First-principles data

SnSb3As (Cc, monoclinic) was studied in r²SCAN + spin-orbit coupling, where its magnitude of the valence-band spin splitting equals 52 meV, its valence-band spin-splitting coefficient α equals 1.0 eV Å, its magnitude of the conduction-band spin splitting equals 7 meV and its spin-splitting parameter α of the conduction band equals 0.17 eV Å.
Within r²SCAN + spin-orbit coupling, In3SeCl7 (P3m1, trigonal) is found to have a magnitude of the valence-band spin splitting of 37 meV, a magnitude of the conduction-band spin splitting of 0.00 meV and a spin-splitting parameter α of the conduction band of 0.10 eV Å.
γ-zinc chloride was studied in r²SCAN + spin-orbit coupling, where its magnitude of the valence-band spin splitting equals 0.00 meV, its valence-band spin-splitting coefficient α equals 0.00 eV Å, its magnitude of the conduction-band spin splitting equals 0.00 meV and its spin-splitting parameter α of the conduction band equals 0.00 eV Å.
Within r²SCAN + spin-orbit coupling, Ge3Cl5F (Cm, monoclinic) is found to have a magnitude of the valence-band spin splitting of 17 meV, a valence-band spin-splitting coefficient α of 0.07 eV Å, a magnitude of the conduction-band spin splitting of 26 meV and a spin-splitting parameter α of the conduction band of 0.17 eV Å.